DFT results

We ran r²SCAN on LaOsGe3 in I4mm and found that its absorption cross section per unit volume of a small sphere in water from 400 to 700 nm is 12 μm²/μm³ and its absorption cross section per unit volume of a small sphere in water from 700 to 1350 nm is 4.2 μm²/μm³.
When Co7Ni9 in Pm-3m is calculated with r²SCAN, the absorption cross section per unit volume of a small sphere in water from 400 to 700 nm is 17 μm²/μm³ and the absorption cross section per unit volume of a small sphere in water from 700 to 1350 nm is 3.8 μm²/μm³.
We ran r²SCAN on Ti3Ru4Zn in P4/mmm and found that its absorption cross section per unit volume of a small sphere in water from 400 to 700 nm is 6.9 μm²/μm³ and its absorption cross section per unit volume of a small sphere in water from 700 to 1350 nm is 4.5 μm²/μm³.
When AgIn2 in Cmmm is calculated with r²SCAN, the absorption cross section per unit volume of a small sphere in water from 400 to 700 nm is 7.5 μm²/μm³ and the absorption cross section per unit volume of a small sphere in water from 700 to 1350 nm is 1.9 μm²/μm³.
When Li3Ac2InPb4 in P-4m2 is calculated with r²SCAN, the absorption cross section per unit volume of a small sphere in water from 400 to 700 nm is 11 μm²/μm³ and the absorption cross section per unit volume of a small sphere in water from 700 to 1350 nm is 6.0 μm²/μm³.
We ran r²SCAN on Mo12NiSi3 in Pmmm and found that its absorption cross section per unit volume of a small sphere in water from 400 to 700 nm is 8.7 μm²/μm³ and its absorption cross section per unit volume of a small sphere in water from 700 to 1350 nm is 3.3 μm²/μm³.
We ran r²SCAN on PrFe2Ge2 in I4/mmm and found that its absorption cross section per unit volume of a small sphere in water from 400 to 700 nm is 17 μm²/μm³ and its absorption cross section per unit volume of a small sphere in water from 700 to 1350 nm is 6.1 μm²/μm³.
When La2MgRh2 in Immm is calculated with r²SCAN, the absorption cross section per unit volume of a small sphere in water from 400 to 700 nm is 13 μm²/μm³ and the absorption cross section per unit volume of a small sphere in water from 700 to 1350 nm is 6.5 μm²/μm³.
We ran r²SCAN on W3Cr in Fm-3m and found that its absorption cross section per unit volume of a small sphere in water from 400 to 700 nm is 9.1 μm²/μm³ and its absorption cross section per unit volume of a small sphere in water from 700 to 1350 nm is 3.8 μm²/μm³.
When TbIr4B4 in P4_2/n is calculated with r²SCAN, the absorption cross section per unit volume of a small sphere in water from 400 to 700 nm is 11 μm²/μm³ and the absorption cross section per unit volume of a small sphere in water from 700 to 1350 nm is 4.9 μm²/μm³.
When MgCu6Zn5 in Cmmm is calculated with r²SCAN, the absorption cross section per unit volume of a small sphere in water from 400 to 700 nm is 25 μm²/μm³ and the absorption cross section per unit volume of a small sphere in water from 700 to 1350 nm is 0.61 μm²/μm³.
When Zr5HgIn4 in P4/mmm is calculated with r²SCAN, the absorption cross section per unit volume of a small sphere in water from 400 to 700 nm is 14 μm²/μm³ and the absorption cross section per unit volume of a small sphere in water from 700 to 1350 nm is 7.2 μm²/μm³.
When Ca5Mg2Ga in Pbam is calculated with r²SCAN, the absorption cross section per unit volume of a small sphere in water from 400 to 700 nm is 48 μm²/μm³ and the absorption cross section per unit volume of a small sphere in water from 700 to 1350 nm is 5.2 μm²/μm³.
When BaYMn2O5 in P4/mmm is calculated with r2SCAN+U, the absorption cross section per unit volume of a small sphere in water from 400 to 700 nm is 1.9 μm²/μm³ and the absorption cross section per unit volume of a small sphere in water from 700 to 1350 nm is 19 μm²/μm³.
We ran r2SCAN+rVV10 on La6As3Te2Se in C2/m and found that its absorption cross section per unit volume of a small sphere in water from 400 to 700 nm is 8.1 μm²/μm³ and its absorption cross section per unit volume of a small sphere in water from 700 to 1350 nm is 19 μm²/μm³.
We ran r²SCAN on SnP4 in P2_1/c and found that its absorption cross section per unit volume of a small sphere in water from 400 to 700 nm is 10 μm²/μm³ and its absorption cross section per unit volume of a small sphere in water from 700 to 1350 nm is 3.7 μm²/μm³.